DFT results

RhPtCuAl6 (P4mm) | rSCAN | N(E) within ~0.2 eV of EF 0.409 states/eV per atom
HfZrO₄(101) [P-1] [baddeleyite (-101)] on top of AlInN₂(110) [Pmc2₁] [wurtzite (10-10)] | r²SCAN+rVV10 | work of separation (WoS) 2.18 J m-2 | shortest nearest-neighbor distance across the interface 1.84 Å | interface dipole -0.08 eV
LaAuIn₄ (No. 63) | r²SCAN (remark: metallic, and in good metals electrons carry most of the heat) | B/G 3.07 | compressional wave velocity 3.27 km/s | sound velocity vT (shear mode) 1.56 km/s | mean acoustic wave velocity 1.75 km/s | Debye temperature 178 K | lower limit of lattice thermal conductivity 0.41 W/m-K
TbPdAs (No. 62) | r²SCAN + SOC (remark: The undoped crystal's own electrons and holes change the coefficient by 10 μV/K or more up to 10¹⁹ per cm³ at 300 K, up to 10²⁰ at 600 K and up to 10²⁰ at 900 K, and the second set's often at heavier doping and lower temperature too. Those values, of which some even have their sign reversed, hang on the overlap, and on giving electrons and holes the same relaxation time. r2SCAN can close a real gap. In the DFT code and without spin-orbit coupling, HSE06 gives these bands no gap) | Seebeck coefficient at zero doping and 300 K with 1/τ(E) ∝ DOS(E) 19 μV K⁻¹ | Seebeck coefficient at zero doping and 600 K with 1/τ(E) ∝ DOS(E) 32 μV K⁻¹ | Seebeck coefficient at zero doping and 900 K with 1/τ(E) ∝ DOS(E) 39 μV K⁻¹
ZrPdPtAl (F-43m) | r²SCAN | D(EF) with spin-orbit interaction 0.57 per eV per atom
Al₃GaS₄Se₂ (No. 8) | HSE | volume 25 Å³/atom
orthorhombic holmium orthoferrite | r²SCAN+U shifted to the HSE06 gap | zero-frequency electronic refractive index 2.17 | ε∞ 4.72 | refractive index n (λ = 589 nm) 2.25 | Δn(λ → ∞) 0.050 | birefringence value (Δn) at λ = 589 nm 0.058 | Abbe number 19 [observed: size of the birefringence = 0.042 (orthorhombic perovskite, at 633 nm)]
Ag₃CuS₂ (No. 88), (001) biaxial strain, ε = +1.6% | r²SCAN | CBM effective mass 0.44 m0